DFT results

PET-OMat-S (machine-learned potential) gives Cu3Au-type Ni$_{3}$Pt a conventional cell volume of 48.44 Å³ and a number of formula units Z of 1.